DFT results

Li4NH (space group I4_1/a), wavelength: 589 | HSE06 with independent particles, at long wavelengths | long-wave refractive index by independent particles on HSE06's bands: 2.03 | long-wave birefringence by independent particles on HSE06's bands: 0.106
Sn2Pt9Fe (space group P4/mmm) | r²SCAN | mean Bader charge (Fe): 1.08 e | mean Bader charge (Pt): -0.40 e | mean Bader charge (Sn): 1.24 e
AgAuAl2O4 (space group P-6m2), at 600 K | r²SCAN | cubic forces at classical thermal displacements percent of harmonic: 20 | four phonon percent of heat carrying phonons scattering: 15 | tunnelling percent of conductivity: 3
AuLaBaO3 (space group Cmcm) | r²SCAN (remark: elastically unstable) | density: 7.07 g/cm³
Ag4TiTe4 (space group I-42m) | PBE0+SOC | calculated band gap: 2.04 eV
GeTeSe (space group Cc) | r²SCAN+rVV10 | net magnetic moment: 0.00 μB/atom
Pa2MnMgO8 (space group C2) | r²SCAN | electron density of states mass: 4.5 m_e | effective density of conduction states at 300 K: 2.4e+20 per cm³ | distance to the next conduction band of its spin: 0.10 eV | hole mass: 4.6 m_e | hole density of states mass: 5.6 m_e | effective density of valence states at 300 K: 3.4e+20 per cm³
Dy2Ni12P7 (space group P-6) | r²SCAN | unscreened plasma energy of free electrons: 1.92 eV | least unscreened plasma energy over polarisations: 1.22 eV | lowest plasmon: 19.85 eV | plasmonic quality −ε1/ε2 at 633 nm: 0.00 | sunlight absorbed by an opaque piece: 46 % | daylight through a 10 nm film: 33 %
Sr2Ca3P4 (space group P21/c), holes | HSE06 + spin-orbit coupling | Seebeck coefficient at 600 K (doping 1e+18 per cm³): 692 μV/K | Seebeck coefficient at 600 K (doping 1e+19 per cm³): 494 μV/K | Seebeck coefficient at 600 K (doping 1e+20 per cm³): 300 μV/K | Seebeck coefficient at 600 K (doping 1e+21 per cm³): 123 μV/K
C14H8N4S2 (space group P2_1/c) | HSE | calculated least direct gap: 2.31 eV | calculated band gap with spin-orbit coupling: 2.30 eV
RuVAs (space group F-43m) | r²SCAN (remark: signs depend on the cell's orientation) | ions' part of the Pockels coefficient (r41): -0.96 pm/V
AlNiS2 (space group I-42d), Pt atom occupying a Ni lattice site (PtNi), dopant: Pt, 25% | PBEsol+DMFT | largest lasting moment of a d shell in the paramagnet: 0.882 μB | largest instantaneous moment of a d shell: 1.066 μB
ordered PtS0.8Se1.2 (space group P3m1), neutral Li interstitial (Li_i), 60-atom supercell | r²SCAN+D3(BJ) | largest shift of a host atom: 0.228 Å
AlScMgS4 (space group Imma) | r²SCAN shifted to the HSE06 gap | refractive index at 589 nm (along a): 2.50 | refractive index at 589 nm (along b): 2.52 | refractive index at 589 nm (along c): 2.50
EuB2H6 (space group C2/m) | r²SCAN | mean electron effective mass: 0.61 m_e
y-Y2Si2O7, Si vacancy (VSi), on the 2e position, fractional coordinates 0.15, 0.25, 0.57 | r²SCAN with HSE06 band edges | zero phonon line (hole capture at charge -4): 3.78 eV | relaxation energy (hole capture at charge -4): 1.02 eV | mean phonon energy (hole capture at charge -4): 49 meV | lower bound on the Huang Rhys factor (hole capture at charge -4): 20.8 | classical barrier to nonradiative capture (hole capture at charge -4): 1.87 eV | emission peak if radiative (hole capture at charge -4): 2.76 eV